First-principles data

Compound, Space group, Case, Functional, Remark, Result
Tl2TiI5Br, #107, -, r2SCAN+rVV10, -, principal EFG component V_zz at the Br site 12.5 ×10²¹ V/m²; bromine electric field gradient (EFG) asymmetry parameter 0.00; Br quadrupolar coupling constant C_Q (absolute value) 93.3 MHz; highest pure quadrupole resonance frequency of bromine 46.6 MHz
Ni (100)/CaO (100) interface, -, -, r2SCAN+rVV10, -, minimum atom–atom distance between film and substrate 2.14 Å; interface dipole potential step ΔV 3.12 eV
Pd8ZnSi2, #12, -, r2SCAN, -, n(Pd 4d) per atom summed over filled states 9.4; normalized first moment of the occupied Pd 4d projected density of states about E_F -3.08 eV; n(Zn 3d) per atom summed over filled states 10; normalized first moment of the occupied Zn 3d projected density of states about E_F -7.06 eV; n(Si 3p) per atom summed over filled states 2.6; normalized first moment of the occupied Si 3p projected density of states about E_F -4.75 eV
NiAs-type vanadium(II) sulfide, #194, external pressure of 7.5 GPa, HSE06, -, calculated VBM–CBM gap 0.00 eV
Ti10Nb4Ga, #12, -, r2SCAN, -, average partial charge on titanium by Bader partitioning 0.59 e; average partial charge on niobium by Bader partitioning -1.09 e; average partial charge on gallium by Bader partitioning -1.53 e
Sr3Ge5, #63, -, r2SCAN, -, enthalpy of formation -0.57 eV atom⁻¹
Ni2PtAl3, Cmmm, -, HSE06, -, lowest Γ-point phonon frequency excluding acoustic modes (imaginary reported as negative) 94.11 cm⁻¹
Y4AlSi3, Pmm2, -, r2SCAN, -, unscreened Drude plasma frequency ħω_p 3.39 eV; lowest unscreened intraband plasma energy over electric-field directions 1.73 eV; energy of the lowest plasmon mode 14.59 eV; percentage of solar radiation absorbed by an opaque slab 53 %; luminous transmittance of a 10 nm thick film 32 %; hyperbolic bandwidth 0.00 eV
AgPt7, R-3m, at 5 GPa, PBEsol, -, atomic volume 14.9 Å³/atom
MgHg3RhNi, #12, external pressure of 8 GPa, MACE-MPA-0 (machine-learned potential), without LO-TO splitting, maximum zone-center phonon frequency (no LO-TO splitting) 326 cm⁻¹
La2CoZn16, #160, -, r2SCAN, -, lanthanum 5d density of states at the Fermi energy per eV per lanthanum atom 0.79; lanthanum 4f density of states at the Fermi energy per eV per lanthanum atom 0.096; cobalt 3d density of states at the Fermi energy per eV per cobalt atom 1.38; zinc 3d density of states at the Fermi energy per eV per zinc atom 0.007
Ga28As36S36 glass (at.%), -, -, r2SCAN+rVV10, a learned potential made the glass, "constant-volume specific heat (harmonic approximation, 500 K) 0.416 J g⁻¹ K⁻¹; constant-volume specific heat (harmonic approximation, 600 K) 0.420 J g⁻¹ K⁻¹"
TiSiC2, #160, "R3m configuration, 12% heteroatomic pairs", r2SCAN, -, total energy minus that of the R3m configuration in which 25% of pairs are unlike -19.33 meV atom⁻¹
B2NP, #115, external pressure of 2 GPa, vdW-DF3-opt2, -, lowest Γ-point phonon frequency excluding acoustic modes (imaginary reported as negative) 408.8 cm⁻¹
Na3NpHf2N6, #12, -, r2SCAN, -, average QTAIM atomic volume of Na 8.4 Å3; average QTAIM atomic volume of Np 14.0 Å3; average QTAIM atomic volume of Hf 10.9 Å3; average QTAIM atomic volume of N 16.1 Å3
Rh6PdPt2, #136, -, r2SCAN, -, principal EFG component V_zz at the Pd site 1.28 ×10²¹ V/m²; palladium electric field gradient (EFG) asymmetry parameter 0.25; Pd quadrupolar coupling constant C_Q (absolute value) 20.5 MHz; highest pure quadrupole resonance frequency of palladium 6.08 MHz
Ti2Co2Ir2GaAl, #115, -, r2SCAN, -, density of states at the Fermi energy including spin-orbit interaction 0.29 per eV per atom
InGa2Te4, #111, -, r2SCAN+rVV10, -, nearest-neighbour Ga–Te distance 2.70 Å; nearest-neighbour In–Te distance 2.82 Å
MgVO3, #63, -, r2SCAN+U, -, magnetic moment per atom 0.00 Bohr magnetons per atom
Ba5Ca2Ta3O15, #87, -, r2SCAN, -, barium 5d density of states at the Fermi energy per eV per barium atom 0.032; calcium 3d density of states at the Fermi energy per eV per calcium atom 0.017; tantalum 5d density of states at the Fermi energy per eV per tantalum atom 0.005; oxygen 2p density of states at the Fermi energy per eV per oxygen atom 0.45
BaPd (010)/BaPdS2 (110) interface, -, -, r2SCAN+rVV10, this method failed a lab check: work of separation, work of separation 1.30 J/m^2
Sr2Ni3CuGe4, #115, -, r2SCAN, "metallic, and in good metals electrons carry most of the heat", ratio of bulk to shear moduli (K/G) 2.07; longitudinal wave velocity 4.75 km/s; speed of sound (transverse waves) 2.58 km/s; mean acoustic wave velocity 2.88 km/s; Debye temperature 330 K; minimum lattice thermal conductivity 0.82 W m⁻¹ K⁻¹
Sr2BN2F, #62, -, HSE06, -, calculated VBM–CBM gap 3.78 eV
Y3Si5, #43, -, r2SCAN, -, colour parameter L* 78; a* (CIELAB colour) -1; CIE b* 4; CIELAB chroma C* 4